Ta (space group Im-3m) by r2SCAN meta-GGA -> unit cell volume (2 atoms) 36.22 Å³
Cd2Zn5Fe2S10 (space group P-4) by r2SCAN+rVV10 -> unit cell volume (76 atoms) 1584 Å³
rock-salt ZrN by DFT (PBE) -> unit cell volume 96.95 Å³, number of formula units Z 4
Y3MnAlS7 (space group P63) by r2SCAN meta-GGA -> unit cell volume (24 atoms) 499.2 Å³, volume per atom 20.80 Å³
2H-NbSe2 (space group P63/mmc) by r2SCAN+rVV10 -> unit cell volume 134.3 Å³, number of formula units Z 2, volume per atom 22.39 Å³
Hf44WB90 (space group Cmmm) by r2SCAN meta-GGA -> unit cell volume 2660 Å³, number of formula units Z 2
KHg(CN)2I (space group Cmcm) by r2SCAN+rVV10 -> unit cell volume 670.0 Å³, number of atoms in the cell 28
LiAg7Ge4Se4S8 (space group P1) by r2SCANh -> unit cell volume (24 atoms) 558.0 Å³
Zn2TiO4 (space group Imma) by BLYP -> unit cell volume 325.2 Å³, number of atoms in the cell 28, volume per atom 11.61 Å³
half-Heusler ZrIrAs (space group F-43m) by r2SCAN meta-GGA -> unit cell volume (12 atoms) 229.6 Å³
AuAg2In3 (space group Fmm2) by DFT (PBEsol) -> unit cell volume (Z = 4) 495.0 Å³
ordered InP0.5As0.5 (space group P-4m2) by RPBE -> unit cell volume (4 atoms) 117.2 Å³, volume per atom 29.29 Å³
V2TiMoSi4 (space group Pm) by MACE-MPA-0 (machine-learned potential) -> unit cell volume 109.0 Å³, number of atoms in the cell 8
CaAu10Zn2 (space group Fmmm) by r2SCAN meta-GGA -> unit cell volume (52 atoms) 954.2 Å³, volume per atom 18.35 Å³
CuSc4C2S (space group P-6m2) by PET-OMat-S (machine-learned potential) -> unit cell volume 125.8 Å³, number of atoms in the cell 8
ScTiPt4Al2 (space group P4/mmm) by DFT (PBEsol) -> unit cell volume (8 atoms) 123.3 Å³
Na2MgSnS4 (space group P2/m) by r2SCAN meta-GGA -> unit cell volume (8 atoms) 162.1 Å³
IrZn2Ge (space group P63/mmc) by DFT (PBEsol) -> unit cell volume 121.8 Å³, number of atoms in the cell 8
CaMgN (space group C2/m) by r2SCAN meta-GGA -> unit cell volume (24 atoms) 484.3 Å³
Mg4LiAg2 (space group R-3m) by r2SCAN meta-GGA -> unit cell volume (hexagonal axes, 21 atoms) 420.8 Å³, volume per atom 20.04 Å³
InGaO3 (space group P63/mmc) by DFT (PBEsol) -> unit cell volume (Z = 2) 115.2 Å³
VOF3 (space group P21/c) by PET-OMat-S+D3(BJ) (machine-learned potential) -> unit cell volume 276.5 Å³, number of atoms in the cell 20, volume per atom 13.82 Å³
SrMgZnSb2O8 (space group P3) by DFT (PBEsol) -> unit cell volume 223.5 Å³, number of formula units Z 1
Li2ZnSnTe4 (space group I-42m) by PET-OMat-S (machine-learned potential) -> unit cell volume 511.0 Å³, number of atoms in the cell 16